Within PBE, LaFeO3 [R-3c] (no spin) (remark: doubtful: it includes the strain energy of another functional's geometry) is found to have an energy difference E − E(FM start) of 533.0 meV per Fe atom.
A neutral sulfur vacancy defect (v<sub>S</sub>) (site 4 of 5) in Hf<sub>3</sub>ZrS<sub>5</sub>Se<sub>3</sub> [Pm, No. 6] (calculated in a cell of 24 atoms) was studied in PW91 (remark: doubtful: the moment doesn't fit the electron count, so bands are partly filled on this k-mesh), where its total spin magnetic moment of the cell equals 1.533 μB and its highest spin magnetic moment among all atomic sites equals 0.223 μB.
YB<sub>6</sub> [Pm-3m, No. 221] (at 7.5 GPa) was studied in PET-OMAD-S (machine-learned potential), where its mean atomic volume equals 9.2 Å³/atom.
GdTe<sub>2</sub> [P4/nmm, No. 129] was studied in r2SCAN, where its density equals 7.66 g/cm3, its cohesion energy equals 4.22 eV/atom and its D(E<sub>F</sub>) equals 0.18 per eV per atom.
K<sub>4</sub>ZnAs<sub>2</sub> [R-3m, No. 166] (temperature: 300) was studied in Boltzmann equation in r2SCAN+rVV10, where its r²SCAN+rVV10 κ<sub>l</sub>,avg at room temperature equals 1.34 W m-1 K-1.
orthorhombic MoTe<sub>2</sub> was studied in r2SCAN+rVV10, where its density equals 7.46 g/cm3, its E<sub>hull</sub> (compound itself excluded from the hull) equals 15 meV atom⁻¹, its cohesion energy equals 3.96 eV/atom and its D(E<sub>F</sub>) equals 0.22 per eV per atom. In the lab, MoTe2 (P63/mmc) shows a cohesive energy of 4.05 eV per atom (heats of formation). In the lab, MoTe2 (hexagonal, P63/mmc) shows a density of 7.7 g/cm³ (298 K).
SrP2N4 [P6322] was studied in HSE06, where its calculated direct band gap equals 4.43 eV.
Within r2SCAN+U, AgNbF<sub>6</sub> [R-3, No. 148] is found to have a calculated VBM–CBM gap of 3.01 eV.